Computed values

crystal & space group & method & result \\
\hline
Mg2AuCu3 & R-3m & PET-OMat-S (machine-learned potential) & unit-cell volume (hexagonal axes) 280.8 Å³; number of atoms in the cell 18 \\
Mg$_6$S$_4$SeTe & P1, No. 1 & GGA-PBEsol & unit-cell volume (Z = 1) 296.2 Å³ \\